Computed values

crystal & space group & functional & remark & result \\
\hline
As2 Ca1 Cu2 La1 & P$\bar{3}$m1 & r2SCAN & - & volume of the conventional unit cell (Z = 1) 124.2 Å³ \\
Cr1 Cu6 O8 & Pm$\bar{3}$ & r2SCAN+U & - & volume of the conventional unit cell 156.6 Å³; number of formula units Z 1 \\
Cu1 Mo1 Ti6 & Pmmm & PBEsol & doubtful: it relaxed to a cell whose proportions differ from the given one's by over 8% & volume of the conventional unit cell (8 atoms) 124.7 Å³ \\
Cu2 Pt1 & Cmcm & r2SCAN+rVV10 & - & volume of the conventional unit cell 152.4 Å³; number of atoms in the cell 12 \\
α-tin monoselenide & - & rev-vdW-DF2 & - & volume of the conventional unit cell 218.0 Å³; number of atoms in the cell 8 \\
Ca2 Cu1 Sr1 & P4mm & PET-OMat-S (machine-learned potential) & - & volume of the conventional unit cell (Z = 1) 136.6 Å³ \\
RbPO3 & Cmcm & r2SCAN & - & volume of the conventional unit cell 328.4 Å³; number of atoms in the cell 20; volume per atom 16.42 Å³ \\
In1 Sc1 Se3 & P3m1 & r2SCAN+rVV10 & - & volume of the conventional unit cell 133.3 Å³; number of formula units Z 1 \\
Se1 Te7 Zn8 & P$\bar{4}$2m & r2SCAN+rVV10 & - & volume of the conventional unit cell 437.8 Å³; number of formula units Z 1 \\
Cs3H2F & Fmmm & LDA & - & volume of the conventional unit cell 638.2 Å³; number of atoms in the cell 24 \\
CsTl2NbTe4 & I-42m & HSE06 & - & volume of the conventional unit cell (Z = 2) 661.8 Å³ \\
Ba4 Li1 O12 Sb3 & Im$\bar{3}$m & r2SCAN & - & volume of the conventional unit cell (Z = 2) 559.2 Å³ \\
Au5Al3 & P4/mmm & r2SCAN & - & volume of the conventional unit cell (8 atoms) 131.4 Å³ \\
Br6 Cs1 Ge1 Sc1 & P312 & r2SCAN & - & volume of the conventional unit cell (Z = 1) 354.4 Å³ \\
Hf1 S2 Se2 V1 & C2/m & r2SCAN+rVV10 & - & volume of the conventional unit cell (12 atoms) 256.8 Å³ \\
CdZnPbO4 & Imma & r2SCAN+rVV10 & - & volume of the conventional unit cell (Z = 4) 373.1 Å³ \\
Hf2 O8 Si1 Sn1 & C2/m & PET-OMAD-S (machine-learned potential) & - & volume of the conventional unit cell 266.7 Å³; number of formula units Z 2 \\
PrCo4B & P6/mmm & r2SCAN & - & volume of the conventional unit cell 155.9 Å³; number of formula units Z 2 \\
HfZr2MoN4 & C2/m & PET-OMat-S (machine-learned potential) & - & volume of the conventional unit cell (Z = 2) 184.6 Å³ \\
La1 Si2 Sr1 Zn2 & Pmma & r2SCAN & - & volume of the conventional unit cell (12 atoms) 276.8 Å³ \\
C1 Si8 Sn1 & Cm & r2SCAN & - & volume of the conventional unit cell 377.6 Å³; number of formula units Z 2; volume per atom 18.88 Å³ \\
Au1 C1 La1 N2 & P2$_{1}$/m & r2SCAN & - & volume of the conventional unit cell 170.0 Å³; number of atoms in the cell 10 \\
C$_{14}$H$_{14}$N$_{4}$O$_{4}$ & P$\bar{1}$ & PET-OMAD-S+D3(BJ) (machine-learned potential) & - & volume of the conventional unit cell (36 atoms) 319.4 Å³ \\
Fe2 O5 Sr3 & Immm & PBEsol & doubtful & volume of the conventional unit cell 268.4 Å³; number of formula units Z 2; volume per atom 13.42 Å³ \\
O5 V1 W1 & I4mm & PBEsol & - & volume of the conventional unit cell 231.0 Å³; number of formula units Z 2 \\
Hf1 Ir2 Sc3 & Fmm2 & SevenNet-0 (machine-learned potential) & - & volume of the conventional unit cell (Z = 4) 481.9 Å³ \\
Ba4SrPbN2Bi2 & Cmmm & r2SCAN & - & volume of the conventional unit cell 639.0 Å³; number of formula units Z 2; volume per atom 31.95 Å³ \\
In1 K1 S6 Sn2 & Cm & r2SCAN+rVV10 & - & volume of the conventional unit cell (Z = 2) 549.2 Å³ \\
Na4InBr5 & I4/m & HSE06 & - & volume of the conventional unit cell (20 atoms) 588.1 Å³; volume per atom 29.41 Å³ \\
CoTcO3 & C2/c & r2SCAN & - & volume of the conventional unit cell (Z = 8) 418.8 Å³ \\
La3 N6 V2 & I4/mmm & r2SCAN & - & volume of the conventional unit cell 304.3 Å³; number of atoms in the cell 22; volume per atom 13.83 Å³ \\
As1 Au4 Bi3 Ca4 & Imm2 & PET-OMat-S (machine-learned potential) & - & volume of the conventional unit cell (Z = 2) 628.4 Å³ \\